HSE predicts that orthorhombic barium strontium tin oxide (BaSrSn4O6) in Amm2 has a volume of 19.8 Å³/atom.
r²SCAN+rVV10 gives CsNd2CuSe4 in Cmcm (remark: 4f levels left out) a gap slope with pressure of -48.4 meV/GPa, a calculated gap slope with log volume of 2.35 eV, a calculated least direct gap slope with log volume of 1.67 eV and a hydrostatic bulk modulus of 48.5 GPa.
r²SCAN gives tetragonal zirconium tantalum nitride (ZrTa2N) in P4/nmm a resistivity at 300 K (a) of 30 μΩ cm and a resistivity at 300 K (c) of 44 μΩ cm.
r²SCAN gives Y2ScAg6 in C2/m a field gradient Vzz (Y) of 1.25 ×10²¹ V/m², a field gradient's asymmetry (Y) of 0.29, a field gradient Vzz (Sc) of 1.02 ×10²¹ V/m², a field gradient's asymmetry (Sc) of 0.43, a quadrupole coupling size (Sc) of 5.44 MHz and a highest NQR line (Sc) of 1.14 MHz.
WC gives tetragonal ZrTaRu2 intermetallic in P4/mmm a density of states within about 0.2 eV of the Fermi level of 0.857 states/eV per atom and a mean Fermi velocity of 3.641 10⁵ m/s.
r²SCAN gives tetragonal hafnium rhodium phosphide (HfRh5P) in P4/mmm a colour CIELAB (L*) of 76, a colour CIELAB (a*) of 2, a colour CIELAB (b*) of -5 and a colour CIELAB (C*) of 5.
r²SCAN gives monoclinic platinum gallium boride (Pt3GaB) in P2_1/m a mean Bader charge (Pt) of -0.43 e, a mean Bader charge (Ga) of 0.84 e and a mean Bader charge (B) of 0.44 e.
r²SCAN+U gives monoclinic Bi6VO16P2 in C2 a nearest neighbours (P–O) of 1.52 Å, a nearest neighbours (V–O) of 1.78 Å and a nearest neighbours (Bi–O) of 2.20 Å.
r²SCAN predicts that orthorhombic Ba3Sr4Au4 intermetallic in Immm (remark: metallic, and in good metals electrons carry most of the heat) has a bulk over shear modulus of 3.05, a longitudinal sound speed of 2.43 km/s, a transverse sound speed of 1.16 km/s, a mean sound speed of 1.31 km/s, a Debye temperature of 117 K and a minimum lattice thermal conductivity of 0.24 W/(m K).
r²SCAN predicts that tetragonal Mg5AgIn intermetallic in P4/mmm has an interband ε2 (0.5 eV) of 58, an interband ε2 (0.75 eV) of 65, an interband ε2 (1 eV) of 35, an interband ε2 (1.25 eV) of 32, an interband ε2 (1.5 eV) of 34 and an interband ε2 (2 eV) of 14.
r²SCAN+rVV10 shifted to the HSE06 gap gives monoclinic thallium barium cerium selenide (Tl2BaCeSe4) in P2/m a refractive index at 589 nm (along c) of 2.61, a refractive index at 589 nm (perpendicular to the bc plane) of 3.04 and a refractive index at 589 nm (along b) of 3.09.
r²SCAN+rVV10 shifted to the HSE06 gap gives triclinic C12H16F4O4 in P-1 a refractive index at 589 nm (at 32° from c) of 1.52, a refractive index at 589 nm (at 50° from a) of 1.58 and a refractive index at 589 nm (at 26° from b) of 1.61.